Calculated properties

GaLiSi₂O₆ clinopyroxene [#15], (100) facet, outermost layer O, subsurface LiGa, from the bulk band edges; r2SCAN meta-GGA; surface electron affinity χ 3.02 eV